First-principles data

At the LDA level, monoclinic Ta3Te2Se4 (Cm) shows a conventional cell volume of 401.9 Å³ and a number of formula units Z of 2. According to optPBE-vdW, Sc2Pt2Ni2ZnIn (P-4m2) has a conventional cell volume of 129.4 Å³ and a number of formula units Z of 1. According to PBE, trigonal CoNi2O3 (P-3m1) has a conventional cell volume of 56.77 Å³, a number of formula units Z of 1 and a volume per atom of 9.462 Å³. At the GFN1-xTB (tight binding) level, tetragonal InGa2AlAs4 (P-4m2) shows a conventional cell volume of 190.8 Å³ and a number of formula units Z of 1. At the PET-OMAD-S (machine-learned potential) level, cubic HfO2 (hafnia) (Pa-3) shows a conventional cell volume of 135.0 Å³ and a number of atoms in the cell of 12. At the LDA level, LiSrAs (P4/nmm) shows a conventional cell volume (Z = 2) of 130.8 Å³ and a volume per atom of 21.80 Å³. At the MACE-MPA-0 (machine-learned potential) level, In4Al2B2SbAs7 (Amm2) shows a conventional cell volume (32 atoms) of 784.2 Å³. According to OFR2, WSb2 (I4/mcm) has a conventional cell volume (12 atoms) of 248.1 Å³. According to PBEsol, cubic ZnTiIrGa (F-43m) has a conventional cell volume of 226.3 Å³, a number of atoms in the cell of 16 and a volume per atom of 14.14 Å³. According to LDA, hexagonal KYO2 (P63/mmc) has a conventional cell volume of 121.0 Å³ and a number of formula units Z of 2. At the PBE level, beta-titanium shows a conventional cell volume (2 atoms) of 34.41 Å³. At the PBE level, cubic MoOS (F-43m) shows a conventional cell volume of 168.7 Å³ and a number of formula units Z of 4. According to GAM, monoclinic Sr2ScSbO6 (C2/m) has a conventional cell volume of 269.0 Å³ and a number of formula units Z of 2. At the r²SCAN+rVV10 level, cubic La3IrBr3 (I4132) shows a conventional cell volume (Z = 8) of 1777 Å³. At the r2SCAN level, tetragonal Ba2CaWO6 (barium calcium tungstate) (I4/m) shows a conventional cell volume (20 atoms) of 298.3 Å³. According to PBEsol, tetragonal PbHg4Se5 (I-4m2) has a conventional cell volume of 616.1 Å³ and a number of atoms in the cell of 20. At the r2SCAN level, orthorhombic ScTiPt2 (Pmma) shows a conventional cell volume of 132.4 Å³ and a number of atoms in the cell of 8. According to r²SCAN+rVV10, monoclinic MgWSe4 (C2/c) has a conventional cell volume (Z = 4) of 596.5 Å³ and a volume per atom of 24.86 Å³. According to PET-OMAD-S (machine-learned potential), Si7C (P-43m) has a conventional cell volume of 137.5 Å³ and a number of atoms in the cell of 8. According to PBEsol, tetragonal TiSi5N8 (I-4) has a conventional cell volume of 282.3 Å³ and a number of atoms in the cell of 28. At the r2SCAN level, CuAgGa4As2Te4 (C222) shows a conventional cell volume of 643.0 Å³ and a number of atoms in the cell of 24. According to PBEsol, tetragonal CuNb2Sb3 (P-4m2) has a conventional cell volume of 115.4 Å³, a number of formula units Z of 1 and a volume per atom of 19.24 Å³. According to r2SCAN, monoclinic Nb2CoSi2 (C2/m) has a conventional cell volume (20 atoms) of 281.9 Å³. According to PBEsol, cubic PbGe (F-43m) has a conventional cell volume of 253.0 Å³ and a number of atoms in the cell of 8. At the SevenNet-l3i5+D3(BJ) (machine-learned potential) level, Sb3As5O14 (P-1) shows a conventional cell volume of 294.4 Å³ and a number of atoms in the cell of 22. According to PET-OMat-S (machine-learned potential), AgMnO2 (C2/m) (remark: not the ground state) has a conventional cell volume of 105.5 Å³ and a number of atoms in the cell of 8. According to SevenNet-0 (machine-learned potential), tetragonal Fe6Cd2CN (P4/mmm) has a conventional cell volume (Z = 1) of 116.5 Å³. At the r2SCAN level, orthorhombic CuGaSeS (I212121) shows a conventional cell volume (16 atoms) of 322.2 Å³. At the LAK level, calcite-type indium orthoborate (R-3c) shows a conventional cell volume (hexagonal axes, 30 atoms) of 322.1 Å³ and a volume per atom of 10.74 Å³. According to r2SCAN, orthorhombic MgIn2Ga (Pmm2) has a conventional cell volume (Z = 20) of 1883 Å³ and a volume per atom of 23.54 Å³. According to CHGNet 0.3.0 (machine-learned potential), Si2ZrTiO8 (Imm2) has a conventional cell volume of 239.1 Å³ and a number of formula units Z of 2. According to MACE-MPA-0 (machine-learned potential), orthorhombic Ca2PbO4 (calcium orthoplumbate) (Pbam) has a conventional cell volume of 200.3 Å³, a number of atoms in the cell of 14 and a volume per atom of 14.31 Å³.